tetragonal Sr₂Pd₃AuGa₄ (P-4m2) by r2SCAN meta-GGA => width of hyperbolic range 0.00 eV, mean interband ε2 from 800 to 2500 nm 44
orthorhombic La₂AgAl₅ (Cmcm) by r2SCAN meta-GGA => width of hyperbolic range 0.00 eV, mean interband ε2 from 800 to 2500 nm 45
Fe3Co (Cmmm) by r2SCAN meta-GGA => width of hyperbolic range 0.00 eV, mean interband ε2 from 800 to 2500 nm 21
trigonal LaScPt₂Ga₂ (P-3m1) by r2SCAN meta-GGA => width of hyperbolic range 0.00 eV, mean interband ε2 from 800 to 2500 nm 31
monoclinic SrMg₁₁Pt (C2/m) by r2SCAN meta-GGA => width of hyperbolic range 0.00 eV, mean interband ε2 from 800 to 2500 nm 51
hexagonal Cu₆AuSi (P-6m2) by r2SCAN meta-GGA => width of hyperbolic range 0.00 eV, mean interband ε2 from 800 to 2500 nm 57
tetragonal Y₂Pd₃CuAl₄ (P-4m2) by r2SCAN meta-GGA => width of hyperbolic range 0.00 eV, mean interband ε2 from 800 to 2500 nm 33
orthorhombic YAgZn₃ (Cmcm) by r2SCAN meta-GGA => width of hyperbolic range 0.00 eV, mean interband ε2 from 800 to 2500 nm 43
Mg12CuIn3 (P4/mmm) by r2SCAN meta-GGA => width of hyperbolic range 0.00 eV, mean interband ε2 from 800 to 2500 nm 61
orthorhombic Ti₃CuN (Cmcm) by r2SCAN meta-GGA => width of hyperbolic range 0.00 eV, mean interband ε2 from 800 to 2500 nm 32
monoclinic RhAu₂Sn₄ (C2/m) by r2SCAN meta-GGA => width of hyperbolic range 0.00 eV, mean interband ε2 from 800 to 2500 nm 46
HfTa5Mo6 (Immm) by r2SCAN meta-GGA => width of hyperbolic range 0.00 eV, mean interband ε2 from 800 to 2500 nm 31